Computed values

BaMgBi2 (space group I4/mmm) was studied in HSE06, where its volume of the conventional unit cell equals 549.7 Å³ and its number of formula units Z equals 4.
Fe₂Ni₃ (space group #12) was studied in MACE-MPA-0 (machine-learned potential), where its unit cell volume (Z = 2) equals 113.4 Å³.
ordered Cs₀.₅Na₀.₅Zr₃CoP₂S₂ (space group #166) was studied in r2SCAN, where its unit cell volume (hexagonal axes) equals 1055 Å³ and its number of atoms in the cell equals 54.
Within r2SCAN, zinc hydroxide (space group #31) is found to have a conventional cell volume of 86.60 Å³, a number of formula units Z of 2 and a volume per atom of 8.660 Å³.
WReTe₄ (space group #35) was studied in rev-vdW-DF2, where its cell volume V equals 319.9 Å³ and its number of atoms in the cell equals 12.
Within PET-OMat-S (machine-learned potential), TiSiO4 (space group Cmmm) is found to have a unit-cell volume (12 atoms) of 112.3 Å³ and a volume per atom of 9.362 Å³.
perovskite potassium magnesium fluoride (space group #221) was studied in PBEsol+D3(BJ), where its cell volume equals 61.88 Å³ and its number of formula units Z equals 1.
FeCo₂Te₄ (space group #12) was studied in PET-OMat-S (machine-learned potential), where its unit cell volume equals 276.5 Å³ and its number of atoms in the cell equals 14.
Within r2SCAN+rVV10, Sn₃W(PO₄)₆ (space group #146) is found to have a unit cell volume (hexagonal axes) of 1381 Å³ and a number of formula units Z of 3.
K₄ZnSb₂ (space group #166) was studied in PET-OMAD-S+D3(BJ) (machine-learned potential), where its volume of the conventional unit cell (hexagonal axes, Z = 3) equals 807.5 Å³.
LaAg₈Al₇O₁₆ (space group #166) was studied in r2SCAN, where its unit-cell volume (hexagonal axes, 96 atoms) equals 1150 Å³ and its volume per atom equals 11.98 Å³.
Within PBEsol, Y3IrCuNiAl3 (space group P-6) is found to have a volume of the unit cell of 166.5 Å³, a number of atoms in the cell of 9 and a volume per atom of 18.50 Å³.
Within r2SCAN+rVV10, NaSn₄S₈ (space group #12) is found to have a cell volume V (26 atoms) of 638.8 Å³.
LiPdH (space group #123) was studied in PBEsol, where its unit cell volume (Z = 1) equals 29.82 Å³.
Y₂RhSn (space group #11) was studied in MACE-MPA-0 (machine-learned potential), where its cell volume V (Z = 2) equals 202.4 Å³ and its volume per atom equals 25.30 Å³.
In₂GaP₂As (space group #44) was studied in r2SCAN, where its cell volume V equals 295.8 Å³, its number of atoms in the cell equals 12 and its volume per atom equals 24.65 Å³.
Er2BiS2 (space group I4/mmm) was studied in PBEsol, where its volume of the unit cell equals 263.2 Å³ and its number of atoms in the cell equals 10.
antimony telluroiodide (space group #12) was studied in r2SCAN+rVV10, where its unit cell volume (12 atoms) equals 428.3 Å³.
CoNiIn6 (space group Pmn21) was studied in PET-OMat-S (machine-learned potential), where its cell volume (Z = 2) equals 343.0 Å³.
ScGaAl₂O₆ (space group #6) was studied in PBEsol, where its cell volume equals 207.7 Å³ and its number of formula units Z equals 2.
Ga2TeSe (space group P-6m2) was studied in LDA, where its unit cell volume equals 212.0 Å³ and its number of formula units Z equals 2.
copper chromite (space group #141) was studied in r2SCAN+U, where its cell volume (28 atoms) equals 284.5 Å³.
Within r2SCAN, FeRuZn₆ (space group #63) (remark: not the ground state) is found to have a conventional cell volume of 425.4 Å³, a number of formula units Z of 4 and a volume per atom of 13.29 Å³.
Within LDA, AlBNP (space group #187) is found to have a volume of the unit cell of 55.85 Å³ and a number of formula units Z of 1.
HfZrO4 (space group I41/a) was studied in PW91, where its conventional cell volume equals 274.4 Å³, its number of atoms in the cell equals 24 and its volume per atom equals 11.43 Å³.
Within r2SCAN+rVV10, KBiFe2O5 (space group Pbcn) is found to have a conventional cell volume of 530.6 Å³ and a number of atoms in the cell of 36.
In3GaSe6 (space group R3) was studied in PBE, where its conventional cell volume (hexagonal axes, 30 atoms) equals 766.4 Å³.
In₂GaP₃ (space group #71) was studied in PET-OMat-S (machine-learned potential), where its volume of the conventional unit cell (12 atoms) equals 238.0 Å³ and its volume per atom equals 19.84 Å³.
Within PBEsol, BaMnWO₆ (space group #149) is found to have a unit-cell volume (Z = 1) of 127.6 Å³ and a volume per atom of 14.18 Å³.
KVTe₂ (space group #166) was studied in PBE, where its unit cell volume (hexagonal axes, Z = 3) equals 358.9 Å³.
Sc2RhGa (space group P4/mmm) was studied in r2SCAN+rVV10, where its unit-cell volume equals 69.92 Å³, its number of atoms in the cell equals 4 and its volume per atom equals 17.48 Å³.
Within r2SCAN, half-Heusler TiPtSn (space group F-43m) is found to have a volume of the conventional unit cell of 237.0 Å³ and a number of formula units Z of 4.